Simulation summary

Crystal & Symmetry & Functional & Result \\
\hline
AlNb3(PO4)6 & R3 & DFT-r2SCAN & elastic constant (C11) 207 GPa; elastic constant (C12) 81.4 GPa; elastic constant (C13) 76.1 GPa; elastic constant (C33) 79.5 GPa; elastic constant (C44) 56.7 GPa; elastic constant (C14) -10.6 GPa \\
NiCrAs & Pnma, orthorhombic & r²SCAN + spin-orbit coupling & orbital moments (spins along b, Ni) 0.010 μB; orbital moments (spins along a, Ni) 0.010 μB; orbital moments (spins along a, As) 0.002 μB \\